## MgBeSe2 (space group I-42d, #122)
r2SCAN results
formation energy from the elements: -1.16 eV per atom

## SrCa7Sb8S16F8 (space group P1, #1)
DD-r2SCANH with spin-orbit coupling results
calculated energy band gap: 1.57 eV